Computed values

ScHfN2 (P4/mmm, No. 123) by DFT-r2SCAN → cell volume V (4 atoms) 45.68 Å³, volume per atom 11.42 Å³
Ta2NbC3 (Immm) by MACE-MPA-0 (machine-learned potential) → unit cell volume (12 atoms) 135.3 Å³